{"compound": "F2NbS", "space_group": "P4/mmm, #123", "method": "MS2", "cell volume [Å³]": 77.65, "number of formula units Z": 1, "volume per atom [Å³]": 19.41}
{"compound": "EuMnO3", "space_group": "Pnma", "method": "r²SCAN+U, at 300 K with vibrations", "unit-cell volume (20 atoms) [Å³]": 230.4}
{"compound": "Ga2SeTe2", "space_group": "Cc, #9", "method": "r2SCAN", "unit cell volume (20 atoms) [Å³]": 606.4}
{"compound": "AsGe2Te3", "space_group": "Immm, #71", "method": "r²SCAN+rVV10", "cell volume V (12 atoms) [Å³]": 307.1, "volume per atom [Å³]": 25.59}
{"compound": "TlLaIn2Cl6", "space_group": "R3", "method": "HSE06", "volume of the conventional unit cell (hexagonal axes) [Å³]": 1118, "number of formula units Z": 3, "volume per atom [Å³]": 37.25}
{"compound": "rubidium sodium ruthenium chloride Rb2NaRuCl6", "space_group": "P-3m1, #164", "method": "r²SCAN+rVV10", "volume of the conventional unit cell [Å³]": 268.0, "number of atoms in the cell": 10}
{"compound": "MgCu2O3", "space_group": "Imm2", "method": "PBE", "conventional cell volume (Z = 2) [Å³]": 142.4, "volume per atom [Å³]": 11.87}
{"compound": "Ge3Sb4", "space_group": "P31c", "method": "r2SCAN", "cell volume (28 atoms) [Å³]": 883.3}
{"compound": "bismuth gold oxide BiAuO3", "space_group": "Pbcm, #57", "method": "r2SCAN", "volume of the conventional unit cell [Å³]": 296.6, "number of atoms in the cell": 20}
{"compound": "C2GeSi2Sn3", "space_group": "P1, #1", "method": "PBEsol", "cell volume [Å³]": 153.4, "number of atoms in the cell": 8}
{"compound": "Y3NbO7", "space_group": "C2221", "method": "PBEsol", "unit cell volume (Z = 4) [Å³]": 575.2}
{"compound": "cobalt germanide Co3Ge", "space_group": "Pm-3m, #221", "method": "PET-OMat-S (machine-learned potential)", "volume of the conventional unit cell [Å³]": 45.43, "number of formula units Z": 1, "volume per atom [Å³]": 11.36}
{"compound": "Ge2NbO6Zr", "space_group": "Amm2, #38", "method": "r2SCAN", "volume of the unit cell (Z = 2) [Å³]": 275.5, "volume per atom [Å³]": 13.77}
{"compound": "indium gold antimonide InAu2Sb", "space_group": "R-3m, #166", "method": "PBEsol", "cell volume V (hexagonal axes) [Å³]": 267.1, "number of atoms in the cell": 12, "volume per atom [Å³]": 22.25}
{"compound": "Y5Ru4Ga", "space_group": "P4/mmm", "method": "PBEsol", "volume of the unit cell (10 atoms) [Å³]": 195.5}
{"compound": "chalcopyrite silver gallium selenide", "method": "vdW-DF-cx", "conventional cell volume [Å³]": 394.2, "number of formula units Z": 4}
{"compound": "Ga3In2N4Sb", "space_group": "Imm2, #44", "method": "r2SCAN", "cell volume (Z = 2) [Å³]": 339.5}
{"compound": "RbSc(SO4)2", "space_group": "C2/m", "method": "r²SCAN+rVV10", "unit cell volume [Å³]": 362.4, "number of atoms in the cell": 24}
{"compound": "cesium silver gold oxide Cs6AgAuO2", "space_group": "P-6m2, #187", "method": "r2SCAN", "unit cell volume (Z = 1) [Å³]": 392.3}
{"compound": "Br2INa", "space_group": "C2/m, #12", "method": "PET-OMat-S (machine-learned potential)", "volume of the unit cell [Å³]": 317.9, "number of atoms in the cell": 8}
{"compound": "TiRhZn", "space_group": "Cmcm", "method": "r2SCAN", "unit cell volume [Å³]": 178.9, "number of formula units Z": 4}
{"compound": "bismuth manganese selenide Bi4MnSe7", "space_group": "C2/m, #12", "method": "r²SCAN+rVV10", "unit cell volume [Å³]": 658.3, "number of formula units Z": 2, "volume per atom [Å³]": 27.43}
{"compound": "magnesium mercury manganese telluride MgHg2MnTe4", "space_group": "P-4m2, #115", "method": "PBEsol", "unit cell volume [Å³]": 263.8, "number of atoms in the cell": 8}
{"compound": "Br2Ge2S3", "space_group": "P-1, #2", "method": "r²SCAN+rVV10", "unit-cell volume (28 atoms) [Å³]": 771.4, "volume per atom [Å³]": 27.55}